Calculated properties

crystal & symmetry & theory & remark & result & experiment \\
\hline
La2NTeF & I-4m2 & DFT (r2SCAN) & - & E_above_hull 79 meV/atom; cohesion energy 5.73 eV per atom; calculated density 6.37 g/cm^3; DFT+SOC formation energy -2.569 eV per atom & - \\
Li2LaIrH8 & P-3 & DFT (r2SCAN) & - & E_above_hull 7 meV/atom; cohesion energy 3.32 eV per atom; calculated density 5.21 g/cm^3; DFT+SOC formation energy -0.576 eV per atom & - \\
K3Np2O5F2 & I4/mmm & DFT (r2SCAN) & - & E_above_hull 67 meV/atom; cohesion energy 5.36 eV per atom; calculated density 5.63 g/cm^3; DFT+SOC formation energy -3.102 eV per atom & - \\
CuMnNp2O8 & P-1 & r²SCAN+U & - & E_above_hull 63 meV/atom; calculated density 8.03 g/cm^3 & - \\
NaAg2SbCl6 & R3 & r²SCAN+rVV10 & - & E_above_hull 37 meV/atom; cohesion energy 2.91 eV per atom; calculated density 3.81 g/cm^3; DFT+SOC formation energy -1.095 eV per atom & - \\
CsBrF4 & Immm & DFT (r2SCAN) & - & E_above_hull 0.0 meV/atom; cohesion energy 2.67 eV per atom; calculated density 4.07 g/cm^3 & - \\
Ba5Ca2 & I4/mmm & DFT (r2SCAN) & - & E_above_hull 8 meV/atom; cohesion energy 2.04 eV per atom; calculated density 3.06 g/cm^3 & - \\
C10H4Br2O3 & P2_1/c & r²SCAN+rVV10 & - & E_above_hull 310 meV/atom; cohesion energy 5.32 eV per atom; calculated density 2.40 g/cm^3 & - \\
Cs4CdSb2 & R-3m & r²SCAN+rVV10 & - & E_above_hull 0.0 meV/atom; cohesion energy 2.00 eV per atom; calculated density 3.89 g/cm^3; DFT+SOC formation energy -0.574 eV per atom & - \\
NaCd2GaF8 & Cmmm & DFT (r2SCAN) & - & E_above_hull 32 meV/atom; cohesion energy 3.80 eV per atom; calculated density 4.71 g/cm^3 & - \\
Na4Y3ScO8 & R-3m & DFT (r2SCAN) & - & E_above_hull 26 meV/atom; cohesion energy 5.76 eV per atom; calculated density 4.16 g/cm^3 & - \\
FrPmSe2 & R-3m & r²SCAN+rVV10 & 4f levels left out & E_above_hull 0.0 meV/atom; calculated density 6.33 g/cm^3; DFT+SOC formation energy -1.988 eV per atom & - \\
Cs2U3S8 & C2/m & r²SCAN+rVV10 & - & E_above_hull 38 meV/atom; cohesion energy 5.03 eV per atom; calculated density 4.66 g/cm^3; DFT+SOC formation energy -1.654 eV per atom & - \\
Hg2ZnBr6 & C2/c & r²SCAN+rVV10 & - & E_above_hull 34 meV/atom; cohesion energy 2.00 eV per atom; calculated density 5.64 g/cm^3; DFT+SOC formation energy -0.661 eV per atom & - \\
SrTe3 & Pnma & r²SCAN+rVV10 & - & E_above_hull 101 meV/atom; cohesion energy 3.28 eV per atom; calculated density 5.25 g/cm^3; DFT+SOC formation energy -0.914 eV per atom & - \\
Rb2CdGeBr6 & R-3 & r²SCAN+rVV10 & - & E_above_hull 35 meV/atom; cohesion energy 2.89 eV per atom; calculated density 4.31 g/cm^3 & - \\
Ba2SrSc2O6 & I4/mmm & DFT (r2SCAN) & - & E_above_hull 0.0 meV/atom; cohesion energy 6.18 eV per atom; calculated density 5.18 g/cm^3 & - \\
chalcopyrite-type AgFeS2 & - & DFT (r2SCAN) & - & E_above_hull 0.0 meV/atom; cohesion energy 3.80 eV per atom; calculated density 4.55 g/cm^3 & density = 4.53 g/cm³ (chalcopyrite) \\
Cd4TeSe3 & Pmm2 & r²SCAN+rVV10 & - & E_above_hull 8 meV/atom; cohesion energy 2.66 eV per atom; calculated density 5.66 g/cm^3; DFT+SOC formation energy -0.662 eV per atom & - \\
SrCrF4 & I4/mcm & r²SCAN+U & - & E_above_hull 0.0 meV/atom; calculated density 4.07 g/cm^3 & SrCrF4 (I-4c2): density = 4.11 g/cm³ (direct density measurement) \\
TlRh(CO3)2 & R-3 & DFT (r2SCAN) & - & E_above_hull 0.0 meV/atom; cohesion energy 5.21 eV per atom; calculated density 5.51 g/cm^3; DFT+SOC formation energy -1.214 eV per atom & - \\
YAgF4 & I4_1/amd & DFT (r2SCAN) & - & E_above_hull 50 meV/atom; cohesion energy 5.09 eV per atom; calculated density 5.35 g/cm^3 & - \\
hodgkinsonite (Zn2MnSiO4(OH)2) & - & r²SCAN+U & - & E_above_hull 0.0 meV/atom; calculated density 4.09 g/cm^3 & density = 3.91 g/cm³ (hodgkinsonite, monoclinic, specific gravity of mineral) \\
CuMg30MnO32 & P4/mmm & r²SCAN+U & - & E_above_hull 17 meV/atom; calculated density 3.77 g/cm^3 & - \\
Na2PbHgBr6 & R3 & r²SCAN+rVV10 & - & E_above_hull 43 meV/atom; cohesion energy 2.66 eV per atom; calculated density 5.05 g/cm^3; DFT+SOC formation energy -1.124 eV per atom & - \\
Rb3Tm2PuS6 & C2/m & r²SCAN+rVV10 & 4f levels left out & E_above_hull 4 meV/atom; calculated density 5.32 g/cm^3; M_tot (excl. 4f) 5 μB per formula unit & - \\
CsMnInF6 & Imma & r²SCAN+U & - & E_above_hull 0.0 meV/atom; calculated density 4.19 g/cm^3 & - \\
NaReF8 & P4/nmm & DFT (r2SCAN) & - & E_above_hull 4 meV/atom; cohesion energy 3.95 eV per atom; calculated density 4.96 g/cm^3; DFT+SOC formation energy -2.375 eV per atom & - \\
CsTlB2I8 & R-3 & r²SCAN+rVV10 & - & E_above_hull 40 meV/atom; cohesion energy 2.76 eV per atom; calculated density 4.86 g/cm^3; DFT+SOC formation energy -0.452 eV per atom & - \\
C12H18CuN4O4 & P21 & r²SCAN+rVV10 & - & E_above_hull 167 meV/atom; cohesion energy 4.64 eV per atom; calculated density 1.75 g/cm^3 & - \\
CaY4S7 & Cm & DFT (r2SCAN) & - & E_above_hull 27 meV/atom; cohesion energy 5.66 eV per atom; calculated density 3.70 g/cm^3 & - \\
Rb3Dy2HoO6 & C2/m & DFT (r2SCAN) & 4f levels left out & E_above_hull 2 meV/atom; calculated density 6.87 g/cm^3 & - \\